Simulation summary

La3MgAlS7 (P63), at 600 K; r2SCAN; cubic forces at classical thermal displacements percent of harmonic 24; four phonon percent of heat carrying phonons scattering 10; tunnelling percent of conductivity 25